Calculated properties

Calculations on Co₂MnGe(110) [Fm3̄m] on an YZn(110) [Pm3̄m] substrate with r2SCAN+rVV10 yield a separation work of 2.90 J m-2, a minimum interfacial distance of 2.42 angstrom and a V_CPD of 0.92 eV.